Calculated properties

Calculations on the orthorhombic MnZn2N3(100) surface (No. 36) (slab thickness = 14.1 Å) with HSE06 (remark: not the ground state; doubtful: this k-mesh is coarse for a metal) yield an E_vac − E_VBM of 5.27 eV.

With HSE06, we obtain for the (01-12) surface of Na2Mg(CO3)2 (R-3) (ending in O over Na, from the bulk band edges) an E_vac − E_VBM of 7.21 eV.

With PBEsol, we obtain for the orthorhombic MgHg2S3(010) surface (No. 44) (slab thickness = 12.3 Å) an E_vac − E_VBM of 6.05 eV.

Calculations on the orthorhombic LaY7O12(011) surface (No. 24) (outermost layer Y, subsurface O, from the bulk band edges) with HSE06 yield an E_vac − E_VBM of 5.64 eV.

Calculations on the hexagonal Sm3MnAlS7(10-10) surface (No. 173) (outermost layer half a layer of Mn, subsurface 2 S, from the bulk band edges) with HSE06 (remark: 4f levels left out) yield an E_vac − E_VBM of 5.49 eV.

In experiments on SnS2 (P-3m1), the surface ionisation energy is 6.54 eV. With HSE06, we obtain for the cubic SnS2(111) surface (No. 227) (outermost layer half a layer of Sn, subsurface 4 S, from the bulk band edges) an E_vac − E_VBM of 6.74 eV.

With r²SCAN, we obtain for the GdFeO3-type YTiO3(100) surface an E_vac − E_VBM of 3.23 eV.

With r²SCAN, we obtain for the (101) surface of Ca2ZnSi2O7 (P-421m) (ending in O (out of 3 O) over Ca, 2 O (out of 3 O) and Si, from the bulk band edges) an E_vac − E_VBM of 6.57 eV.

Calculations on the monoclinic Sr2V3O8(110) surface (No. 12) (outermost layer O, subsurface O and SrV, from the bulk band edges) with r2SCAN+U yield an E_vac − E_VBM of 4.44 eV.

Calculations on the rhombohedral CaCN2(11-20) surface (No. 166) (outermost layer CaCN2, subsurface CaCN2, from the bulk band edges) with HSE06 yield an E_vac − E_VBM of 5.25 eV.

With HSE06, we obtain for the monoclinic MgSnAsP(110) surface (No. 9) (outermost layer half a layer of As, subsurface Mg, As and Sn, from the bulk band edges) an E_vac − E_VBM of 4.87 eV.

Calculations on the (110) surface of Cu2HgSiSe3S (Cm) (ending in half a plane of Hg over Se, from the bulk band edges) with r²SCAN yield an E_vac − E_VBM of 4.74 eV.

With HISS, we obtain for the orthorhombic CaPtH4(001) surface (No. 71) (slab thickness = 10.2 Å) an E_vac − E_VBM of 7.24 eV.

With r²SCAN, we obtain for the tetragonal Ba3Zr2O7(001) surface (No. 139) (outermost layer O, subsurface Ba, from the bulk band edges) an E_vac − E_VBM of 4.05 eV.

Calculations on the cubic Sr2FeNbO6(110) surface (No. 225) (outermost layer half a layer of O, subsurface Sr2FeNbO2, from the bulk band edges) with HSE06 yield an E_vac − E_VBM of 7.35 eV.

With r²SCAN, we obtain for the monoclinic Gd11Y5O24(001) surface (No. 5) (outermost layer GdO2, subsurface O, 2 Y, O, GdO2, GdO3 and GdY, from the bulk band edges) an E_vac − E_VBM of 5.07 eV.

With r²SCAN, we obtain for the monoclinic PbZrO3(010) surface (No. 8) (outermost layer Pb2O2, subsurface O, from the bulk band edges) an E_vac − E_VBM of 5.39 eV.

With HSE06, we obtain for the monoclinic PbZr3O7(001) surface (No. 11) (outermost layer O, subsurface O and Zr, from the bulk band edges) an E_vac − E_VBM of 6.02 eV.

With r²SCAN, we obtain for the monoclinic BaZrSiO5(100) surface (No. 15) (outermost layer O, subsurface O and BaZrSiO, from the bulk band edges) an E_vac − E_VBM of 6.18 eV.

With HSE06, we obtain for the monoclinic (H3O)2ZrF6(11-2) surface (No. 15) (outermost layer F, subsurface H, from the bulk band edges) an E_vac − E_VBM of 10.82 eV.

Calculations on the rhombohedral ordered MgSe0.5S0.5(10-14) surface (No. 166) (outermost layer Mg2SeS, subsurface Mg2SeS, from the bulk band edges) with HSE06 yield an E_vac − E_VBM of 5.53 eV.

Calculations on the tetragonal ordered Cd0.5Zn0.5Se(102) surface (No. 122) (outermost layer Se, subsurface Cd2Zn2Se2, from the bulk band edges) with r2SCAN+rVV10 yield an E_vac − E_VBM of 5.97 eV.

Calculations on a sheet of MoSeTe with PBEsol yield an E_vac − E_VBM of 5.04 eV.

Calculations on the (100) surface of NF3 (P213) with r2SCAN+rVV10 yield an E_vac − E_VBM of 8.87 eV.

With HSE06, we obtain for the orthorhombic Rh2S3(010) surface (No. 60) (outermost layer S, subsurface 2 S, from the bulk band edges) an E_vac − E_VBM of 6.24 eV.

Calculations on the orthorhombic LiGe2N3(010) surface (No. 36) (outermost layer LiGe2N2, subsurface N, from the bulk band edges) with r²SCAN yield an E_vac − E_VBM of 6.23 eV.

With r²SCAN, we obtain for the rhombohedral InGa4AsSb4(11-20) surface (No. 160) (slab thickness = 8.6 Å) an E_vac − E_VBM of 4.86 eV.

Calculations on the trigonal Li3YAs2(11-20) surface (No. 164) (slab thickness = 12.6 Å) with HSE06 yield an E_vac − E_VBM of 4.13 eV.

Calculations on the (10-10) surface of MgMoN2 (P63/mmc) (ending in Mo (out of MoN2) over 2 N (out of MoN2) and 2 Mg, from the bulk band edges) with HSE06 yield an E_vac − E_VBM of 3.07 eV.

Calculations on the orthorhombic C9H11ClCuN6(100) surface (No. 31) (outermost layer H, subsurface H and N, from the bulk band edges) with r2SCAN+rVV10 yield an E_vac − E_VBM of 5.19 eV.

Calculations on the orthorhombic ordered In0.5Ga0.5As(010) surface (No. 26) (slab thickness = 21.6 Å) with HSE06 yield an E_vac − E_VBM of 5.10 eV.

Calculations on the (001) surface of YSb3Se6 (P21/m) with r²SCAN yield an E_vac − E_VBM of 5.53 eV.